crystal; space group; theory; average distance from Sb to its 5 nearest neighbors [Å]
Sb2Ti4O11; C2/m; HSE06; 2.272